Nb5Mn (Cmmm) / r2SCAN-L / electronic density of states near the Fermi level (within about 0.2 eV): 1.025 states/eV per atom
Li₅TaO₅ (C2/m) / r²SCAN / cv at 298 K: 0.685 J/(g K)
Sr2ScSbO6 (P21/c) / r²SCAN / lattice vibrational free energy at 50 K: 60 meV/atom / lattice vibrational free energy at 100 K: 59 meV/atom / lattice vibrational free energy at 200 K: 48 meV/atom / lattice vibrational free energy at 298 K: 30 meV/atom / lattice vibrational free energy at 600 K: -63 meV/atom / lattice vibrational free energy at 1000 K: -243 meV/atom
Ag₃TiF₇ (R3m), Bi substitutional on Ti, site fraction 1/4 / r²SCAN / ΔE_sub: 7.09 eV
RbClF₂ (C2/m) / r²SCAN / bulk modulus: 12 GPa
a-Ge₄₆Se₁₉S₃₅ (at.%) / r²SCAN (remark: a learned potential made the glass) / DC dielectric constant: 16.120
ZnCr₄AsS₄ (P3m1), (101̄4) surface / r²SCAN / specific surface energy: 0.53 J m-2
Zr₄HfRu (P4/mmm) / PET-MAD-S 1.6 (machine-learned potential) / lowest zone-centre optic mode frequency (negative when imaginary): 67.92 cm-1